Computed values

1. GaBSb₂ (space group P4̄m2): PET-OMat-S (machine-learned potential) unit cell volume 95.38 Å³, number of formula units Z 1